compound & space group & functional & remark & result \\
\hline
monoclinic CaAg2 & C2/m, No. 12 & HSE06 hybrid DFT & - & volume of the conventional unit cell 286.7 Å³; number of atoms in the cell 12 \\
tetragonal Sc3AgGa12 & P4/mmm, No. 123 & r2SCAN meta-GGA & - & volume of the unit cell 273.4 Å³; number of formula units Z 1 \\
HgO & P3221 & rev-vdW-DF2 & doubtful & cell volume 99.85 Å³; number of atoms in the cell 6 \\
anti-K2NiF4-type K4OBr2 & - & DFT (PBEsol) & - & unit cell volume (14 atoms) 431.0 Å³; volume per atom 30.79 Å³ \\
orthorhombic SrLaCuS3 & Pnma, No. 62 & r2SCAN meta-GGA & - & unit cell volume 535.7 Å³; number of formula units Z 4 \\
Nd2NiMnO6 double perovskite & - & r2SCAN+U & - & volume of the unit cell (20 atoms) 228.8 Å³ \\
rhombohedral Ga6ScAlO12 & R-3, No. 148 & MACE-MPA-0 (machine-learned potential) & - & unit cell volume (hexagonal axes) 622.0 Å³; number of formula units Z 3 \\
monoclinic Be2SiO4 (beryllium silicate) & P21/c, No. 14 & r2SCAN meta-GGA & - & conventional cell volume (Z = 4) 248.4 Å³ \\